Simulation summary

r2SCAN+U shifted to the HSE06 gap run on bismuth chromium oxide (Bi3CrO7) (C222_1) finished: calculated optical absorption onset relative to Eg = 0.02 eV, direct absorption edge (α = 10 μm⁻¹) = 0.90 eV, direct-transition absorption coefficient α(589 nm) = 19 per μm, η_max of an ideal 0.5 μm thick solar cell (direct transitions only) = 20.3 %
r2SCAN+rVV10 shifted to the HSE06 gap run on rubidium lithium actinium antimonide (RbLi2AcSb2) (P-3m1) finished: calculated optical absorption onset relative to Eg = 0.60 eV, direct absorption edge (α = 10 μm⁻¹) = 1.96 eV, direct-transition absorption coefficient α(589 nm) = 38 per μm, η_max of an ideal 0.5 μm thick solar cell (direct transitions only) = 15.7 %
r2SCAN+rVV10 shifted to the HSE06 gap run on ordered AgTe0.5S1.5 (Cmc2_1) finished: calculated optical absorption onset relative to Eg = 0.39 eV, direct absorption edge (α = 10 μm⁻¹) = 2.83 eV, direct-transition absorption coefficient α(589 nm) = 0.00 per μm, η_max of an ideal 0.5 μm thick solar cell (direct transitions only) = 8.3 %
r2SCAN+rVV10 shifted to the HSE06 gap run on ordered Hg0.5Cd0.5S (P2_1/m) finished: calculated optical absorption onset relative to Eg = 0.03 eV, direct absorption edge (α = 10 μm⁻¹) = 2.54 eV, direct-transition absorption coefficient α(589 nm) = 4.8 per μm, η_max of an ideal 0.5 μm thick solar cell (direct transitions only) = 30.5 %
r2SCAN+rVV10 shifted to the HSE06 gap run on rubidium vanadium sulfide (RbVS2) (C2/c) finished: calculated optical absorption onset relative to Eg = 0.01 eV, direct absorption edge (α = 10 μm⁻¹) = 2.04 eV, η_max of an ideal 0.5 μm thick solar cell (direct transitions only) = 22.0 %
r2SCAN+rVV10 shifted to the HSE06 gap run on sodium lead neptunium sulfide (Na2Pb3NpS6) (C2/m) finished: calculated optical absorption onset relative to Eg = 0.21 eV, direct absorption edge (α = 10 μm⁻¹) = 3.12 eV, direct-transition absorption coefficient α(589 nm) = 0.00 per μm, η_max of an ideal 0.5 μm thick solar cell (direct transitions only) = 14.7 %
r2SCAN+rVV10 shifted to the HSE06 gap run on Tb2GeBr2 (P-3m1) (remark: 4f levels left out) finished: calculated optical absorption onset relative to Eg = 0.44 eV, direct absorption edge (α = 10 μm⁻¹) = 0.90 eV, direct-transition absorption coefficient α(589 nm) = 32 per μm, η_max of an ideal 0.5 μm thick solar cell (direct transitions only) = 7.4 %
r2SCAN shifted to the HSE06 gap run on Ba6Sn2N (P21/c) finished: calculated optical absorption onset relative to Eg = 0.09 eV, direct absorption edge (α = 10 μm⁻¹) = 1.07 eV, direct-transition absorption coefficient α(589 nm) = 48 per μm, η_max of an ideal 0.5 μm thick solar cell (direct transitions only) = 10.6 %
r2SCAN shifted to the HSE06 gap run on potassium chromium sulfide (KCr3S3) (P6_3/m) finished: calculated optical absorption onset relative to Eg = 0.01 eV, direct absorption edge (α = 10 μm⁻¹) = 2.13 eV, η_max of an ideal 0.5 μm thick solar cell (direct transitions only) = 25.3 %
r2SCAN+rVV10 shifted to the HSE06 gap run on Ho7FeI12 (R-3) (remark: 4f levels left out) finished: calculated optical absorption onset relative to Eg = 0.08 eV, direct absorption edge (α = 10 μm⁻¹) = 2.23 eV, direct-transition absorption coefficient α(589 nm) = 5.3 per μm, η_max of an ideal 0.5 μm thick solar cell (direct transitions only) = 13.8 %
r2SCAN+U shifted to the HSE06 gap run on BiCrAsO6 (C2) finished: calculated optical absorption onset relative to Eg = 0.22 eV, direct absorption edge (α = 10 μm⁻¹) = 2.15 eV, direct-transition absorption coefficient α(589 nm) = 3.2 per μm, η_max of an ideal 0.5 μm thick solar cell (direct transitions only) = 21.1 %
r2SCAN+rVV10 shifted to the HSE06 gap run on RbMg2TlBi2 intermetallic (P4mm) finished: calculated optical absorption onset relative to Eg = 0.48 eV, direct absorption edge (α = 10 μm⁻¹) = 1.43 eV, direct-transition absorption coefficient α(589 nm) = 49 per μm, η_max of an ideal 0.5 μm thick solar cell (direct transitions only) = 15.1 %
r2SCAN shifted to the HSE06 gap run on IrAsP (P21/c) finished: calculated optical absorption onset relative to Eg = 0.50 eV, direct absorption edge (α = 10 μm⁻¹) = 2.17 eV, direct-transition absorption coefficient α(589 nm) = 7.0 per μm, η_max of an ideal 0.5 μm thick solar cell (direct transitions only) = 17.7 %
r2SCAN+rVV10 shifted to the HSE06 gap run on Ag2MgGeSe4 (I-4) finished: calculated optical absorption onset relative to Eg = 0.14 eV, direct absorption edge (α = 10 μm⁻¹) = 2.50 eV, direct-transition absorption coefficient α(589 nm) = 4.7 per μm, η_max of an ideal 0.5 μm thick solar cell (direct transitions only) = 27.1 %
r2SCAN+rVV10 shifted to the HSE06 gap run on rubidium mercury tin sulfide (Rb2Hg3Sn2S8) (P2_1/c) finished: calculated optical absorption onset relative to Eg = 0.08 eV, direct absorption edge (α = 10 μm⁻¹) = 3.48 eV, direct-transition absorption coefficient α(589 nm) = 0.00 per μm, η_max of an ideal 0.5 μm thick solar cell (direct transitions only) = 6.8 %
r2SCAN shifted to the HSE06 gap run on yttrium tantalum selenide (YTa3Se6) (P6_322) finished: calculated optical absorption onset relative to Eg = 0.55 eV, direct absorption edge (α = 10 μm⁻¹) = 1.83 eV, direct-transition absorption coefficient α(589 nm) = 35 per μm, η_max of an ideal 0.5 μm thick solar cell (direct transitions only) = 15.5 %